Simulation summary

Formula, Symmetry, Functional, Magnetic transition temperature (MFA) [K], Weiss constant θ [K]
SnCrO4, "I-4m2, tetragonal", r2SCAN meta-GGA, 646, 643